We ran r²SCAN+D3(BJ)-ATM on tetragonal TiSnO4 [I-4m2] and found that its cell volume (Z = 2) is 150.6 Å³ and its volume per atom is 12.55 Å³.
When rhombohedral Ti8SiC3 [R-3m] is calculated with r²SCAN+rVV10, the cell volume (hexagonal axes, Z = 3) is 529.2 Å³ and the volume per atom is 14.70 Å³.
When monoclinic SnWSe4 [P2/m] is calculated with rev-vdW-DF2, the cell volume is 143.9 Å³, the number of atoms in the cell is 6 and the volume per atom is 23.98 Å³.
We ran SevenNet-l3i5 (machine-learned potential) on monoclinic LaTi2RuO6 [Cm] (remark: doubtful) and found that its cell volume is 241.6 Å³ and its number of atoms in the cell is 20.
When tetragonal In2AsBi [I-42d] is calculated with WC, the cell volume (Z = 4) is 531.9 Å³.
We ran hybrid DFT (HSE06) on MoPt3 [Pmmn] and found that its cell volume (8 atoms) is 120.0 Å³.
We ran DFT (PBEsol) on rhombohedral RbLuSe2 [R-3m] and found that its cell volume (hexagonal axes, 12 atoms) is 342.5 Å³.
When rhombohedral Ti2FeCoSb2 [R3m] is calculated with DFT (r2SCAN) (remark: doubtful), the cell volume (hexagonal axes) is 310.7 Å³ and the number of formula units Z is 3.
When tetragonal SrPtZnAl2 [I4mm] is calculated with DFT (r2SCAN), the cell volume is 202.7 Å³ and the number of atoms in the cell is 10.
When orthorhombic Sr2YScPt4Zn2 [C222] is calculated with PET-MAD-S 1.6 (machine-learned potential), the cell volume is 440.6 Å³ and the number of atoms in the cell is 20.
We ran PET-OMat-S (machine-learned potential) on orthorhombic ordered GaSb0.5P0.5 [Pmc21] and found that its cell volume is 201.2 Å³ and its number of atoms in the cell is 8.
When orthorhombic CaGeO3 [Imma] is calculated with hybrid DFT (HSE06), the cell volume (20 atoms) is 206.6 Å³.
When orthorhombic Nb2TaVGe2 [Immm] is calculated with hybrid DFT (HSE06), the cell volume (12 atoms) is 193.1 Å³.
When tetragonal Zn4SSeTe2 [P-42m] is calculated with PBEsol+D3, the cell volume is 193.1 Å³, the number of formula units Z is 1 and the volume per atom is 24.14 Å³.
When monoclinic RuPoBr6 [P2/c] is calculated with r²SCAN+rVV10, the cell volume is 495.5 Å³, the number of atoms in the cell is 16 and the volume per atom is 30.97 Å³.
We ran DFT (r2SCAN) on half-Heusler ScNiSb [F-43m] and found that its cell volume (12 atoms) is 225.3 Å³.
We ran TM on PdPtS2 [I4122] and found that its cell volume (Z = 4) is 295.3 Å³.
When Ba2AgAu4Bi3 [P-4m2] is calculated with PET-OMAD-S (machine-learned potential), the cell volume is 268.5 Å³ and the number of formula units Z is 1.
We ran MACE-MPA-0 (machine-learned potential) on monoclinic HfGeSi2O8 [P2] and found that its cell volume (12 atoms) is 126.6 Å³.
When rhombohedral MoF3 [R-3c] is calculated with r²SCAN+U, the cell volume (hexagonal axes) is 340.3 Å³ and the number of atoms in the cell is 24.
We ran DFT (LDA) on Y2TeS [R3m] and found that its cell volume (hexagonal axes) is 279.8 Å³ and its number of formula units Z is 3.
We ran DFT (r2SCAN) on tetragonal MgZr2Cu [P4mm] and found that its cell volume (Z = 1) is 79.60 Å³.
We ran DFT (r2SCAN) on hexagonal V4AuCuC2 [P-6m2] and found that its cell volume (8 atoms) is 94.78 Å³ and its volume per atom is 11.85 Å³.
We ran DFT (LDA) on orthorhombic PbBi2S4 [Pnma] and found that its cell volume (Z = 4) is 663.6 Å³ and its volume per atom is 23.70 Å³.